{"formula": "ordered CuGaSe1.5S0.5", "sg": "C2", "case": "Ni replacing Cu, Δμ at the growth limit of lowest defect ΔH_f", "xc": "r2SCAN with HSE06 band edges", "formation energy (E_F = E_g/2) [eV]": 0.47}
{"formula": "ordered MgTe0.5S0.5", "sg": "P3m1", "case": "Mg self-interstitial, Δμ at the growth limit of lowest defect ΔH_f", "xc": "r2SCAN+rVV10 with HSE06 band edges", "remark": "further charges may be stable", "formation energy (E_F = E_g/2) [eV]": 0.72}
{"formula": "Ca5Ge3O11", "sg": "P-1", "case": "Ca-on-Ge antisite defect, 2i site, fractional coordinates 0.45, 0.43, 0.27, growth regime where this defect forms most readily", "xc": "r2SCAN with HSE06 band edges", "remark": "further charges may be stable", "formation energy (E_F = E_g/2) [eV]": 2.87}
{"formula": "MgGa2SnAs4", "sg": "I-42m", "case": "Zn on Ga's site, in the growth that favours it most", "xc": "r2SCAN+rVV10 with HSE06 band edges", "formation energy (E_F = E_g/2) [eV]": 0.33}
{"formula": "La3Au3Bi4", "sg": "I-43d", "case": "interstitial Bi, in the growth that favours it most", "xc": "r2SCAN+rVV10 with HSE06 band edges", "formation energy (E_F = E_g/2) [eV]": 3.06}
{"formula": "Nb2P4O15", "sg": "P2_1", "case": "Cl replacing O, 2a site, fractional coordinates 0.16, 0.21, 0.32, growth limit where the defect forms most readily", "xc": "r2SCAN with HSE06 band edges", "remark": "further charges may be stable", "formation energy (E_F = E_g/2) [eV]": -0.53}
{"formula": "SrSnV2O8", "sg": "C2/c", "case": "N replacing O, 8f site at (0.23, 0.23, 0.21), most favorable growth conditions for the defect", "xc": "r2SCAN with HSE06 band edges", "remark": "further charges may be stable", "formation energy (E_F = E_g/2) [eV]": 4.20}
{"formula": "Sb2Se3", "sg": "C2/m", "case": "Fe on Sb's site, site 4i at 0.3 0 0.86, in the growth that favours it most", "xc": "r2SCAN+rVV10 with HSE06 band edges", "formation energy (E_F = E_g/2) [eV]": 0.11}
{"formula": "Ba4TiSb4", "sg": "P4_2/nmc", "case": "Ti self-interstitial, Δμ at the growth limit of lowest defect ΔH_f", "xc": "r2SCAN+rVV10 with HSE06 band edges", "formation energy (E_F = E_g/2) [eV]": 1.46}
{"formula": "BaSb2O6 (barium metaantimonate)", "sg": "P-31m", "case": "O self-interstitial, Δμ at the growth limit of lowest defect ΔH_f", "xc": "r2SCAN with HSE06 band edges", "formation energy (E_F = E_g/2) [eV]": 2.63}
{"formula": "BaYAgTe3", "sg": "Cmcm", "case": "Co replacing Y, Δμ at the growth limit of lowest defect ΔH_f", "xc": "r2SCAN+rVV10 with HSE06 band edges", "remark": "further charges may be stable", "formation energy (E_F = E_g/2) [eV]": 1.32}
{"formula": "Sr3WO6 (tristrontium tungstate)", "sg": "R-3", "case": "H in an interstitial position, Δμ at the growth limit of lowest defect ΔH_f", "xc": "r2SCAN with HSE06 band edges", "formation energy (E_F = E_g/2) [eV]": 0.15}
{"formula": "LuY3O6", "sg": "C2", "case": "O vacancy, 4c position, (x, y, z) = (0.14, 0.38, 0.26), growth chemical potentials minimizing the defect's E_form", "xc": "r2SCAN with HSE06 band edges", "formation energy (E_F = E_g/2) [eV]": -0.99}
{"formula": "Ca5Si2N6", "sg": "C2/m", "case": "H in an interstitial position, Δμ at the growth limit of lowest defect ΔH_f", "xc": "r2SCAN with HSE06 band edges", "formation energy (E_F = E_g/2) [eV]": 1.15}
{"formula": "ordered Ba0.75Sr0.25O", "sg": "Cmmm", "case": "N replacing O, 4h position, fractional coordinates 0.26, 0, 0.5, optimal growth conditions for forming this defect", "xc": "r2SCAN with HSE06 band edges", "formation energy (E_F = E_g/2) [eV]": 1.14}
{"formula": "Sc2O2S", "sg": "P63/mmc", "case": "F on O's site, in the growth that favours it most", "xc": "r2SCAN with HSE06 band edges", "remark": "further charges may be stable", "formation energy (E_F = E_g/2) [eV]": -0.40}